DFT-r2SCAN predicts that LaFe2SbO6 (Cmc21) has a unit-cell volume (40 atoms) of 494.0 Å³.

DFT-r2SCAN predicts that RbK2Cu3Sb2 (R-3m) has a unit-cell volume (hexagonal axes, 24 atoms) of 693.5 Å³.

DFT-r2SCAN predicts that CsPb26HSe26 (Fm-3m) has a unit-cell volume (216 atoms) of 6400 Å³.

DFT-PBEsol predicts that CaGa4 (I4/mmm) has a unit-cell volume (Z = 2) of 196.0 Å³.

PET-OMAD-S (machine-learned potential) gives high quartz (silicon(IV) oxide) a unit-cell volume (Z = 3) of 124.7 Å³.

DFT-PBE gives ordered Si0.5Ge0.5 (R-3m) a unit-cell volume (hexagonal axes) of 265.6 Å³ and a number of atoms in the cell of 12.

DFT-HSE06 predicts that Mn4S3Se (Cm) (remark: not the ground state) has a unit-cell volume of 380.4 Å³ and a number of formula units Z of 2.

DFT-r2SCAN predicts that TlPo (Fm-3m) has a unit-cell volume of 279.8 Å³, a number of formula units Z of 4 and a volume per atom of 34.98 Å³.